First-principles data

Fe2PdO5 (C2/c) by HSE -> electronic permittivity 7.55, refractive index 2.75, birefringence 0.210, reflectance below the gap 0.218, electronic polarisability 13.9 Å³ per formula unit
layered LiCrO2 (R-3m) by r2SCAN+U and HSE06 -> electronic permittivity 4.14, ionic permittivity 8.83, refractive index 2.03, birefringence 0.326, reflectance below the gap 0.116, electronic polarisability 4.26 Å³ per formula unit
ZnWN2 (P63mc) by HSE -> electronic permittivity 11.0, refractive index 3.31, birefringence 0.542, reflectance below the gap 0.287, electronic polarisability 7.74 Å³ per formula unit
Fe2GeO4 (I41/a) by r2SCAN+U and PBEsol+U -> electronic permittivity 4.85, ionic permittivity 6.05, refractive index 2.20, birefringence 0.001, reflectance below the gap 0.141, electronic polarisability 10.1 Å³ per formula unit